| crystal | symmetry | functional | result |
|---|---|---|---|
| Sn3CuHf5 | P63/mcm, no. 193 | r²SCAN | conventional cell volume 366.6 Å³; number of atoms in the cell 18; volume per atom 20.37 Å³ |
| RuNi2Ge | Fm-3m, no. 225 | PW91 | volume of the conventional unit cell (16 atoms) 200.8 Å³ |
| Sn3AgBa | I4mm, no. 107 | HSE06 | unit cell volume 290.4 Å³; number of atoms in the cell 10 |
| ZrSc3N4 | Pm-3m, no. 221 | r²SCAN | unit-cell volume 92.08 Å³; number of atoms in the cell 8; volume per atom 11.51 Å³ |